First-principles data

Crystal, Symmetry, System, Method, Remark, Result
Ba3MnRu2O9, "P-3m1, No. 164", -, r²SCAN+U, -, vibrational free energy (50 K) 55 meV/atom; vibrational free energy (100 K) 53 meV/atom; vibrational free energy (200 K) 41 meV/atom; vibrational free energy (298 K) 21 meV/atom; vibrational free energy (600 K) -79 meV/atom; vibrational free energy (1000 K) -268 meV/atom
HfTi2C2N, P3m1, -, r²SCAN-L, -, density of states within about 0.2 eV of the Fermi level 0.221 states/eV per atom
Cu3S2F2, P21/c, -, r²SCAN, -, log moment slope with log volume 0.56; hydrostatic bulk modulus 41.0 GPa
C12H28BrN, I-4, -, r²SCAN+rVV10, -, energy above hull 76 meV/atom; cohesive energy 4.10 eV/atom; density 1.29 g/cm³
LaZrCu2Ga2, "P-6m2, No. 187", -, r²SCAN, doubtful: two programs disagree under PBEsol, Drude plasma energy (along c) 2.009 eV
Sr5MnFe4O10, "Fmmm, No. 69", -, r²SCAN, -, Curie Weiss temperature -331 K
MnVF6, P-1, -, r²SCAN+U, -, "electrons per atom (filled shells, Mn 3d) 5.1; band centre from the valence band top (filled shells, Mn 3d) -1.90 eV; electrons per atom (filled shells, V 3d) 2.7; band centre from the valence band top (filled shells, V 3d) -4.18 eV; electrons per atom (filled shells, F 2p) 5.6; band centre from the valence band top (filled shells, F 2p) -4.48 eV"
F-43m LuNiSb(110) on Fm-3m PbSe(110), -, -, r²SCAN+rVV10, -, work of separation 2.03 J/m²; shortest distance across 2.49 Å; interface dipole 0.0618 eV
rhombohedral Sb (0001)/rhombohedral Sb2TeSe2 (0001) junction, -, -, r²SCAN+rVV10, this method failed a lab check: work of separation, work of separation 0.357 J/m²
glassy (Ta2O5)0.52(Al2O3)0.48, -, -, r²SCAN+rVV10, a learned potential made the glass; this method failed its lab check; its conductivities tend to be low, Allen-Feldman thermal conductivity at 300 K 0.763 W/(m K); thermal diffusivity at 300 K 0.332 mm²/s
Ba2LaAlTe5, "Cmc2_1, No. 36", -, r²SCAN+rVV10, -, nearest neighbours (Al–Te) 2.57 Å; nearest neighbours (La–Te) 3.12 Å; nearest neighbours (Ba–Te) 3.44 Å
BaAu6Ge, "R-3m, No. 166", "(10-10)-oriented surface, 9.8 Å thick film", GGA-PBEsol, -, work function 4.09 eV
β-magnesium pyrophosphate, "C2/m, No. 12", "O vacancy (VO), Wyckoff position 2c at (0, 0, 0.5)", r²SCAN with HSE06 band edges, further charges may be stable, transition level above valence band (+2/0) 2.75 eV; transition level below conduction band (+2/0) 4.74 eV
ScMnNiGe2, "I-4m2, No. 119", -, r²SCAN, -, elastic constant (C11) 167 GPa; elastic constant (C12) 83.9 GPa; elastic constant (C13) 82.5 GPa; elastic constant (C33) 204 GPa; elastic constant (C44) 53.8 GPa; elastic constant (C66) 49.2 GPa
CoNiSi4, "P4/mmm, No. 123", -, r²SCAN, -, "rms displacement at 298 K (Co, c) 0.061 Å; rms displacement at 298 K (Co, perpendicular to c) 0.058 Å; rms displacement at 298 K (Ni, c) 0.061 Å; rms displacement at 298 K (Ni, perpendicular to c) 0.064 Å; rms displacement at 298 K (Si, c) 0.065 Å; rms displacement at 298 K (Si, perpendicular to c) 0.065 Å"
Bi2ZnPtO6, "P2_1/c, No. 14", -, r²SCAN shifted to the HSE06 gap, -, computed onset above band gap 0.14 eV; onset of direct absorption at 10 per μm 3.11 eV; direct absorption at 589 nm 0.00 per μm; efficiency of an ideal solar cell 0.5 μm thick by direct absorption 10.8 %
Hf2Zr2CrN5, "Immm, No. 71", magnetic moments reversed on every other (001) plane, HSE, doubtful: it includes the strain energy of another functional's geometry, energy relative to the ferromagnetic start 18.98 meV per Cr atom
α2-Ti3Al (10-10)/monoclinic Al2O3 (100) junction, -, -, r²SCAN+rVV10, -, shortest distance across 2.07 Å; interface dipole 0.27 eV
CsFeMo2O8, "P-3, No. 147", T/K = 300, r²SCAN+U, -, isochoric heat capacity 1.72 MJ/(m³ K)
ordered Mn5Ge1.5Si1.5, "P-62m, No. 189", -, r²SCAN, "metallic, and in good metals electrons carry most of the heat", bulk over shear modulus 1.70; longitudinal sound speed 5.90 km/s; transverse sound speed 3.39 km/s; mean sound speed 3.76 km/s; Debye temperature 473 K; minimum lattice thermal conductivity 1.3 W/(m K)
ReTc, "P-6m2, No. 187", -, r²SCAN, -, interband ε2 (3 eV) 29; interband ε2 (5 eV) 18
TiNbGe2As2, P4mm, -, r²SCAN, -, mean interband ε2 from 800 to 2500 nm 18
ordered Mg0.5Hg0.5SnP2, "I-4, No. 82", Hg-site Li (LiHg), HSE, -, transition level above valence band (0/-1) 0.03 eV; transition level below conduction band (0/-1) 1.32 eV
In3ZrF7, "P1, No. 1", -, r²SCAN and r²SCAN+rVV10, -, largest Pockels coefficient 18.8 pm/V; largest n3r 168 pm/V; largest n3r over the permittivity along the field 7.01 pm/V